First-principles data

When K2LiInSb2 (Ibam) is calculated with r²SCAN+rVV10, the cell volume V (Z = 4) is 753.6 Å³.
When Ni$_{2}$Mn$_{3}$O$_{8}$ (No. 186) is calculated with r²SCAN+U+rVV10, the unit cell volume (26 atoms) is 260.5 Å³.
We ran r²SCAN on cubic AlP and found that its cell volume V is 164.4 Å³ and its number of formula units Z is 4.
We ran r²SCAN+rVV10 on BiCuInSe$_{4}$ (No. 166) and found that its cell volume (hexagonal axes, Z = 6) is 1047 Å³.
We ran r²SCAN+rVV10 on Pt$_{4}$InBi$_{12}$ (No. 204) and found that its unit-cell volume is 965.9 Å³ and its number of formula units Z is 2.
We ran DFT-LDA on NiAu$_{7}$ (No. 225) and found that its cell volume is 508.9 Å³ and its number of formula units Z is 4.
When HfTiVS$_{6}$ (No. 156) is calculated with rev-vdW-DF2, the volume of the unit cell (Z = 1) is 173.4 Å³.
We ran r²SCAN on CaB6O10 (P213) and found that its conventional cell volume is 741.2 Å³ and its number of atoms in the cell is 68.